DFT results

1. IrCl4F6 (P21/c): r²SCAN+rVV10 calculated VBM-to-CBM gap of the insulating spin channel 2.96 eV
2. RbZn3C4O12 (No. 155): r2SCAN meta-GGA calculated VBM-to-CBM gap of the insulating spin channel 5.18 eV
3. LiTiTe2 (P-3m1): r2SCAN meta-GGA calculated VBM-to-CBM gap of the insulating spin channel 0.64 eV
4. ZrScF6 (No. 225): r2SCAN meta-GGA calculated VBM-to-CBM gap of the insulating spin channel 7.86 eV
5. Cu2CrTi3P6O24 (No. 146): r²SCAN+U calculated VBM-to-CBM gap of the insulating spin channel 2.15 eV